MnHg₂Te₃ (Cm, No. 8) by PET-OMat-S (machine-learned potential) → cell volume 421.1 Å³, number of atoms in the cell 12
Ba2SrBr6 (P-62m) by vdW-DF3-opt2 → cell volume 285.0 Å³, number of atoms in the cell 9, volume per atom 31.67 Å³
Eu₂As₆O₁₁ (P1, No. 1) by r2SCAN meta-GGA → cell volume 295.1 Å³, number of atoms in the cell 19
Sr₂CeTaO₆ (P2₁/c, No. 14) by r²SCAN+U → cell volume (20 atoms) 297.6 Å³